Simulation summary

Calculations on tetragonal Hf<sub>2</sub>Ti<sub>2</sub>BiSb (I4mm) with N12 yield a unit-cell volume of 239.9 Å³, a number of atoms in the cell of 12 and a volume per atom of 19.99 Å³.
Calculations on tetragonal HgP<sub>2</sub> (I4<sub>1</sub>22) with PET-MAD-S 1.6 (machine-learned potential) yield a unit-cell volume (Z = 4) of 275.7 Å³.